DFT results

Bi2Sn3AuCa3 [No. 189] by r2SCAN+rVV10 => Re(ε) at 633 nm 2.3, imaginary part of the dielectric function at 633 nm 15
Sr2IrPdGa4 [Amm2] by r²SCAN => Re(ε) at 633 nm -8.8, imaginary part of the dielectric function at 633 nm 12
TiCu3Te4 [No. 215] by r2SCAN+rVV10 => Re(ε) at 633 nm 17, imaginary part of the dielectric function at 633 nm 7.4
Ga6AgMg5 [No. 71] by r²SCAN => Re(ε) at 633 nm -13, imaginary part of the dielectric function at 633 nm 16